Compound, Space group, Method, Result
Sr2InVO6, Fm-3m, LDA, cell volume V (40 atoms) 490.6 Å³
titanium(III) nitride (TiN), -, r²SCAN, unit-cell volume 76.24 Å³; number of formula units Z 4; volume per atom 9.530 Å³
Hf2N2S, Immm, r²SCAN, cell volume (10 atoms) 164.4 Å³
CdHg2SeO6, P-1, r2SCAN+rVV10, unit cell volume (20 atoms) 303.6 Å³; volume per atom 15.18 Å³
CdHg4STe4, Imm2, PBEsol, volume of the conventional unit cell 648.2 Å³; number of formula units Z 2; volume per atom 32.41 Å³
SnMo6S8, R-3, r2SCAN+rVV10, volume of the unit cell (hexagonal axes) 831.6 Å³; number of formula units Z 3
Cd3SnTe4, P4/mmm, PBEsol, volume of the unit cell 223.4 Å³; number of atoms in the cell 8; volume per atom 27.93 Å³
Ca8As4BrClI2, P2/m, r²SCAN, unit-cell volume 469.6 Å³; number of formula units Z 1
Cr2ZnGe, C2/m, r²SCAN, volume of the unit cell 606.8 Å³; number of formula units Z 10
InCuO, Cmme, PBE, unit-cell volume (Z = 4) 224.8 Å³; volume per atom 18.73 Å³
Ga4TeSeS2, P3m1, PBE+D3(BJ), unit cell volume 194.3 Å³; number of atoms in the cell 8
Sc4SbTe3, P6_3/mmc, r2SCAN+rVV10, volume of the unit cell 405.3 Å³; number of formula units Z 2; volume per atom 25.33 Å³
LaPt5, P6/mmm, r²SCAN, cell volume (6 atoms) 112.1 Å³
delta-Ni2Al3, P-3m1, BEEF-vdW, unit cell volume (Z = 1) 69.81 Å³; volume per atom 13.96 Å³
BaBi2O6, P-31m, SevenNet-0+D3(BJ) (machine-learned potential), unit cell volume 158.6 Å³; number of formula units Z 1; volume per atom 17.63 Å³
Na2V3O7, P-31c, r2SCAN+U, unit-cell volume (72 atoms) 973.4 Å³; volume per atom 13.52 Å³
Cu3Au-type Cu3Pt, -, PET-OMat-S (machine-learned potential), cell volume V (4 atoms) 51.36 Å³; volume per atom 12.84 Å³
NiBe4Zn, F-43m, r²SCAN, unit-cell volume (24 atoms) 212.4 Å³
PdZr2, I4/mcm, PBEsol, volume of the unit cell (Z = 4) 234.4 Å³
Ca2GeAl, Cmcm, PBEsol, conventional cell volume 370.4 Å³; number of atoms in the cell 16
Ga4B2As3Sb3, P3m1, PET-OMat-S (machine-learned potential), cell volume V 280.5 Å³; number of atoms in the cell 12
TaWO4, Pmmm, PBEsol, volume of the unit cell (Z = 2) 136.3 Å³; volume per atom 11.36 Å³
LiCu2Si, Fm-3m, r²SCAN, volume of the conventional unit cell 185.3 Å³; number of formula units Z 4
ordered Ge1.5SnSi0.5N4, R-3m, PBE, "volume of the unit cell (hexagonal axes, 42 atoms) 463.4 Å³; volume per atom 11.03 Å³"
Ge6SiC, P3m1, r²SCAN, cell volume (8 atoms) 158.0 Å³; volume per atom 19.74 Å³
MnThF6, Fm-3m, r2SCAN+U, cell volume V 658.9 Å³; number of atoms in the cell 32; volume per atom 20.59 Å³
ordered LiSn0.5Ge0.5O2, I-42m, r²SCAN, unit cell volume (16 atoms) 189.0 Å³; volume per atom 11.81 Å³
KNa2CuO2, Pnnm, r²SCAN, cell volume (Z = 2) 194.2 Å³
Zn2HfO4, C2/m, r²SCAN, conventional cell volume 178.1 Å³; number of atoms in the cell 14
Sc2GaAlO6, P-6m2, SevenNet-l3i5+D3(BJ) (machine-learned potential), cell volume V 107.7 Å³; number of formula units Z 1
Cu2GaGe3, P-4m2, r²SCAN, volume of the unit cell 99.38 Å³; number of atoms in the cell 6; volume per atom 16.56 Å³
CsLiTa2O6, Fm-3m, r²SCAN, volume of the conventional unit cell 522.8 Å³; number of formula units Z 4; volume per atom 13.07 Å³